When yavapaiite-type BaGe(PO₄)₂ is calculated with r²SCAN, the conduction-band Fröhlich electron–phonon coupling constant is 3.22, the polaron binding energy E_pol (electron) is 184 meV, the electron polaron effective mass is 1.3 m_e and the average longitudinal optical (LO) phonon energy is 55 meV.

When MoVS₃Te [P3m1] is calculated with r2SCAN+D3(BJ), the bulk modulus B_0 is 52 GPa.